Computed values

Compound  Space group  Theory  Result
Tb3Au3Sb4  I-43d  r²SCAN  Tb 5d orbital occupancy per atom 2.1; mean energy of the filled terbium 5d states measured from the valence band edge -2.60 eV; Au 5d orbital occupancy per atom 9.6; mean energy of the filled gold 5d states measured from the valence band edge -5.22 eV; Sb 5s orbital occupancy per atom 1.6; mean energy of the filled antimony 5s states measured from the valence band edge -9.21 eV
Tm2Au2In  P4/mbm  r²SCAN  In 5p orbital occupancy per atom 2.4; centroid of the occupied In 5p PDOS (E<sub>F</sub> = 0) -2.48 eV
manganese cobalt aluminum silicide (MnCoAlSi)  Pmmm, No. 47  r²SCAN  Mn 3d orbital occupancy per atom 6.2; centroid of the occupied Mn 3d PDOS (E<sub>F</sub> = 0) -2.11 eV; Co 3d orbital occupancy per atom 8.1; centroid of the occupied Co 3d PDOS (E<sub>F</sub> = 0) -2.24 eV; Al 3p orbital occupancy per atom 2.3; centroid of the occupied Al 3p PDOS (E<sub>F</sub> = 0) -4.84 eV
cobalt titanium telluride (CoTi<sub>3</sub>Te<sub>6</sub>)  R-3, No. 148  r²SCAN  Co 3d orbital occupancy per atom 7.8; centroid of the occupied Co 3d PDOS (E<sub>F</sub> = 0) -2.09 eV; Ti 3d orbital occupancy per atom 2.8; centroid of the occupied Ti 3d PDOS (E<sub>F</sub> = 0) -2.35 eV; Te 5s orbital occupancy per atom 1.8; centroid of the occupied Te 5s PDOS (E<sub>F</sub> = 0) -11.62 eV
C<sub>10</sub>H<sub>12</sub>N<sub>4</sub>O<sub>3</sub>  P2<sub>1</sub>, No. 4  r²SCAN+rVV10  N 2p orbital occupancy per atom 3.4; mean energy of the filled nitrogen 2p states measured from the valence band edge -3.98 eV
Y<sub>2</sub>ScIn<sub>9</sub> intermetallic  P4/mmm, No. 123  r²SCAN  Y 4d orbital occupancy per atom 2.4; centroid of the occupied Y 4d PDOS (E<sub>F</sub> = 0) -2.24 eV; Sc 3d orbital occupancy per atom 2.0; centroid of the occupied Sc 3d PDOS (E<sub>F</sub> = 0) -1.69 eV; In 5s orbital occupancy per atom 1.1; centroid of the occupied In 5s PDOS (E<sub>F</sub> = 0) -5.57 eV
Ba2Zn2Ga3  C2/m  r²SCAN  Ga 4p orbital occupancy per atom 2.9; centroid of the occupied Ga 4p PDOS (E<sub>F</sub> = 0) -2.56 eV
LaSc2MgPt2  P-3m1  r²SCAN  Pt 5d orbital occupancy per atom 9.0; centroid of the occupied Pt 5d PDOS (E<sub>F</sub> = 0) -3.55 eV